Calculated properties

Formula & Symmetry & Theory & Result \\
\hline
RbBaBi & P-62m & r2SCAN & shear modulus 10 GPa; Young's modulus (Y) 25 GPa \\
C12H10Cl2N2 & P-1 & r2SCAN+rVV10 & shear modulus 4.7 GPa; Young's modulus (Y) 12.7 GPa; Poisson ratio 0.34; mass density 1.64 g/cc; bulk modulus −V(∂P/∂V) 12.4 GPa; A_U 8.3 \\
Cu2InSeS2 & Cc & r2SCAN & shear modulus 23.2 GPa; Young's modulus (Y) 63.0 GPa; Poisson ratio 0.36; mass density 5.11 g/cc; bulk modulus −V(∂P/∂V) 74.0 GPa; A_U 1.1 \\
Sc3Co2Al & Fd-3m & r2SCAN & shear modulus 27 GPa; Young's modulus (Y) 72 GPa \\
CoCr2GeO6 & R3 & r2SCAN+U & shear modulus 109 GPa; Young's modulus (Y) 281 GPa; Poisson ratio 0.29; mass density 5.62 g/cc; bulk modulus −V(∂P/∂V) 221 GPa; A_U 0.02 \\
Hf2TiPd4Sb4 & I-42m & r2SCAN & shear modulus 45.1 GPa; Young's modulus (Y) 120 GPa; Poisson ratio 0.33; mass density 8.99 g/cc; bulk modulus −V(∂P/∂V) 116 GPa; A_U 0.25 \\
Ca4SbPO & I4mm & r2SCAN & shear modulus 40.0 GPa; Young's modulus (Y) 96.8 GPa; Poisson ratio 0.21; mass density 3.27 g/cc; bulk modulus −V(∂P/∂V) 55.4 GPa; A_U 0.05 \\
CaAg3Ga2 & P6/mmm & r2SCAN & shear modulus 32.3 GPa; Young's modulus (Y) 84.6 GPa; Poisson ratio 0.31; mass density 7.02 g/cc; bulk modulus −V(∂P/∂V) 73.6 GPa; A_U 0.04 \\
Ta9VO25 & I-4 & r2SCAN+U & shear modulus 83 GPa; Young's modulus (Y) 216 GPa \\
BaMnSbF & P4/nmm & r2SCAN+rVV10 & shear modulus 27.6 GPa; Young's modulus (Y) 69.6 GPa; Poisson ratio 0.26; mass density 5.72 g/cc; bulk modulus −V(∂P/∂V) 47.7 GPa; A_U 0.89 \\
Heusler LiAg2In & Fm-3m & r2SCAN & shear modulus 19.2 GPa; Young's modulus (Y) 52.8 GPa; Poisson ratio 0.37; mass density 7.90 g/cc; bulk modulus −V(∂P/∂V) 70.2 GPa; A_U 6.6 \\
MnAu7 & I4/mmm & r2SCAN & shear modulus 27.1 GPa; Young's modulus (Y) 76.5 GPa; Poisson ratio 0.41; mass density 17.2 g/cc; bulk modulus −V(∂P/∂V) 147 GPa; A_U 0.66 \\